r2SCAN+U run on FeMnO₆Ti₂ (space group P1, #1) finished: mean electron effective mass = 5.70 m_e
HSE06+D3(BJ) run on AsCl₃ (space group P2₁/c, #14), at p = 8 GPa finished: mean electron effective mass = 1.20 m_e
DFT (r2SCAN) run on K₃O₃PSe (space group P2₁/m, #11) finished: mean electron effective mass = 0.42 m_e
DFT (r2SCAN) run on ordered Rb₁.₅K₀.₅AuH₃ (space group P3̄m1, #164) finished: mean electron effective mass = 1.30 m_e
LAK run on ordered Sr₀.₅Ca₀.₅SO₄ (space group R3̄, #148), uniaxial strain ε = -0.8% along [0001] finished: mean electron effective mass = 0.48 m_e
r2SCAN-L run on SrAg6F8 (space group R-3) finished: mean electron effective mass = 0.71 m_e
DFT (r2SCAN) run on KNaTa2O6 (space group P4/mmm) finished: mean electron effective mass = 0.46 m_e
DFT (r2SCAN) run on Cu₂O₇S₂ (space group C2/c, #15) finished: mean electron effective mass = 0.76 m_e
DFT (r2SCAN) run on LiMnNaSe₂ (space group P3m1, #156) finished: mean electron effective mass = 3.10 m_e
r2SCAN+U run on Cs₂IrNiO₆ (space group P3̄m1, #164) finished: mean electron effective mass = 16.00 m_e
r2SCAN+rVV10 run on P₂S₅ (space group C2/c, #15) finished: mean electron effective mass = 2.00 m_e
TASK run on F₂O₆ScSe₂Y (space group Pm, #6) (remark: doubtful) finished: mean electron effective mass = 1.97 m_e
DFT (r2SCAN) run on Cs3Ac(AsO4)2 (space group P-3m1) finished: mean electron effective mass = 0.42 m_e
DFT (r2SCAN) run on Cl₃Ho₅O₁₀Te₂ (space group C2/m, #12) finished: mean electron effective mass = 1.20 m_e
DFT (r2SCAN) run on Na₈P₈O₂₄·6H₂O (space group P1̄, #2) finished: mean electron effective mass = 0.61 m_e
DFT (r2SCAN) run on Al₆O₁₁Sr₂ (space group Pnnm, #58) finished: mean electron effective mass = 0.45 m_e
DFT (PBEsol) run on Rb3YBr6 (space group R-3) finished: mean electron effective mass = 0.48 m_e
r2SCAN+rVV10 run on Cs₄PbS₁₂U₃ (space group Im3̄m, #229) finished: mean electron effective mass = 5.30 m_e
r2SCAN+rVV10 run on Br₆K₅Rb (space group C2/m, #12) finished: mean electron effective mass = 0.39 m_e
r2SCAN+rVV10 run on K₂PS₅ (space group P1̄, #2) finished: mean electron effective mass = 2.60 m_e
r2SCAN+rVV10 run on AlCuP₂Rb₂ (space group Ibam, #72) finished: mean electron effective mass = 0.35 m_e
r2SCAN+rVV10 run on Cl₆K₅Rb (space group C2/m, #12) finished: mean electron effective mass = 0.45 m_e
DFT (PBEsol) run on AuCaLaSSe₂ (space group Cmcm, #63), at p = 2 GPa finished: mean electron effective mass = 0.22 m_e
r2SCAN+rVV10 run on alpha-ZrI2 (space group P21/m) finished: mean electron effective mass = 1.10 m_e